Computed values

When KNa2P3O6N3H3·2H2O (#2) is calculated with r2SCAN, the C24 is -5.1 GPa, the C25 is -3.1 GPa, the C26 is -3.5 GPa, the C34 is 5.6 GPa, the C35 is -4.9 GPa and the C36 is -2.4 GPa.
When Na17Al5O16 (#8) is calculated with r2SCAN, the C44 is 34.3 GPa, the C55 is 39.8 GPa, the C66 is 36.9 GPa, the C15 is 0.0 GPa, the C25 is -1.9 GPa and the C35 is -0.1 GPa.
We ran r2SCAN on HfGa (#57) and found that its C11 is 250 GPa, its C12 is 88.0 GPa, its C13 is 75.4 GPa, its C22 is 242 GPa, its C23 is 58.6 GPa and its C33 is 225 GPa.
We ran r2SCAN on Li2CdSiO4 (#31) and found that its C11 is 201 GPa, its C12 is 81.0 GPa, its C13 is 79.4 GPa, its C22 is 112 GPa, its C23 is 37.2 GPa and its C33 is 160 GPa.